According to r²SCAN, BaC4O4 in I4/mcm has a volume of the unit cell of 504.0 Å³, a number of formula units Z of 4 and a volume per atom of 14.00 Å³.

According to SG4, Ti2Pt2NiCuAl2 in P-4m2 has a volume of the unit cell of 111.5 Å³ and a number of formula units Z of 1.

According to PBEsol, Mn6O (manganese oxide) in P-31m has a volume of the unit cell (Z = 1) of 68.77 Å³ and a volume per atom of 9.824 Å³.

According to r²SCAN, intermetallic TiTa6Nb in Amm2 has a volume of the unit cell of 287.2 Å³ and a number of formula units Z of 2.

According to MACE-MPA-0 (machine-learned potential), Nb2HfCN2 in I4/mmm has a volume of the unit cell of 137.1 Å³ and a number of formula units Z of 2.

According to r²SCAN, CrAg3Te4 in Ima2 has a volume of the unit cell (32 atoms) of 899.7 Å³.

According to LDA, ZrSiS in P4/nmm has a volume of the unit cell (Z = 2) of 97.36 Å³.

At the rev-vdW-DF2 level, La2O2BrI in P4mm shows a volume of the unit cell of 142.2 Å³, a number of formula units Z of 1 and a volume per atom of 23.69 Å³.